[r2SCAN+D3(BJ)-ATM] Ca6OSc2 [#225]: conventional cell volume = 1104 Å³, number of atoms in the cell = 36
[rVV10] CSe2 [R-3c]: conventional cell volume (hexagonal axes) = 2041 Å³, number of formula units Z = 24, volume per atom = 28.35 Å³